Calculated properties

compound, symmetry, case, method, result
ZrTi2PtSi4, #6, +0.8% biaxial strain in the (001) plane, r2SCAN, first-shell Ti bond distance (max.) 2.810 Å; perpendicular strain ε⊥ along the (001) normal -1.079 %
Ti2P2O9, #14, +1.6% uniaxial strain along [010], HSE06, first-shell Ti bond distance (max.) 1.974 Å